With r2SCAN, we obtain for Mg9InSn2 [P4/mmm] a unscreened plasma energy of free electrons of 6.55 eV, a least unscreened plasma energy over polarisations of 6.23 eV, a lowest plasmon of 12.09 eV, a plasmonic quality −ε1/ε2 at 633 nm of 0.60, a sunlight absorbed by an opaque piece of 25 % and a daylight through a 10 nm film of 13 %.
Calculations on In2CoTeO8 [Cmmm] with r2SCAN+U yield a formation energy of -1.4 eV/atom.